Simulation summary

Within r2SCAN, NaLaAuAs in F-43m is found to have a calculated density of 7.476 g cm⁻³, a mean nearest-neighbour (NN) spacing of 3.151 Å, a cell parameter a of 7.277 Å and a mean bond length between the As site and its 8 nearest neighbours of 3.151 Å.
Within r²SCAN+rVV10, La2Rh4SnSb3 in P-4m2 is found to have a calculated density of 9.08 g cm⁻³, a formation energy ΔEcp relative to the most competing phases of -5 meV atom⁻¹, an E_coh per atom of 5.30 eV/atom and a Fermi-level density of states of 0.52 per eV per atom.